{"formula": "AgAsSe2", "sg": "P4mm", "xc": "DFT-r2SCAN", "localised surface plasmon Q factor (−ε_1/ε_2) for 633 nm light": 0.76, "solar-weighted absorptance of an optically thick sample [%]": 41, "width of the hyperbolic frequency range [eV]": 0.99, "avg. Im ε_inter for λ from 800 to 2500 nm": 53}